Computed values

[rev-vdW-DF2] B2S3 [R-3c]: unit cell volume (hexagonal axes) = 527.4 Å³, number of atoms in the cell = 30
[r²SCAN] double perovskite Cs2KInF6: cell volume = 794.7 Å³, number of formula units Z = 4
[PBE] CaTaO3 [Pm-3m, no. 221]: conventional cell volume (5 atoms) = 65.12 Å³, volume per atom = 13.02 Å³
[r²SCAN] hafnium disulphide [P-3m1, no. 164]: unit-cell volume = 70.71 Å³, number of formula units Z = 1
[PBEsol] LaRhGe3 [I4mm, no. 107]: unit cell volume = 193.9 Å³, number of formula units Z = 2, volume per atom = 19.39 Å³
[r²SCAN] Na3Li4Zn3Cl13 [P63]: unit cell volume = 1088 Å³, number of formula units Z = 2
[PET-OMAD-S (machine-learned potential)] NbRhAg2 [P4/mmm, no. 123]: volume of the unit cell (Z = 1) = 64.23 Å³
[r²SCAN] B4PAs2Sb [R3m, no. 160]: unit-cell volume (hexagonal axes) = 342.0 Å³, number of formula units Z = 3
[r²SCAN] SrRuCdH6 [Cm]: cell volume = 200.7 Å³, number of atoms in the cell = 18
[r2SCAN+rVV10] Ag2CdSiTe2Se2 [Fmm2]: unit cell volume = 897.9 Å³, number of atoms in the cell = 32
[PET-OMAD-S (machine-learned potential)] Si4SnGe3 [P1, no. 1]: unit-cell volume (8 atoms) = 179.9 Å³
[PBEsol] Mg2Zn2S3Te [P3m1]: unit cell volume = 184.1 Å³, number of atoms in the cell = 8
[PBE+D3] Ga3PSb2 [Imm2, no. 44]: volume of the conventional unit cell = 314.5 Å³, number of formula units Z = 2
[AM05] Li4CdN2 [R-3m, no. 166]: cell volume V (hexagonal axes, 21 atoms) = 232.6 Å³, volume per atom = 11.07 Å³
[r2SCAN+rVV10] Sn2SiTe6 [Cm, no. 8]: volume of the conventional unit cell (108 atoms) = 3457 Å³, volume per atom = 32.01 Å³
[PBEsol] Pd3NiSn2Sb6 [R-3, no. 148]: unit cell volume (hexagonal axes, Z = 3) = 792.4 Å³, volume per atom = 22.01 Å³